Computed values

Crystal & Symmetry & System & Functional & Result \\
\hline
Ge(Se0.896S0.104)2 & Fdd2, no. 43 & disordered solid solution & DFT-HSE06 & calculated energy gap including spin-orbit interaction 2.53 eV; calculated lowest direct bandgap 2.65 eV; calculated bandgap bowing coefficient b 0.65 eV \\
monoclinic Ti2Mn4Ga3 & C2/m, no. 12 & - & DFT-r2SCAN & stiffness matrix element C46 19.6 GPa \\
orthorhombic NiPd5Pt6 & Immm, no. 71 & - & DFT-r2SCAN & E_form 0.0 eV per atom \\
triclinic Cs2Cu2P6O18·8H2O & P-1, no. 2 & - & DFT-r2SCAN & shear modulus μ 13.5 GPa; elastic modulus (E) 34.1 GPa; negative ratio of transverse to axial strain 0.26; crystal density 2.81 g/cm^3; K 21.7 GPa; A_U 0.86 \\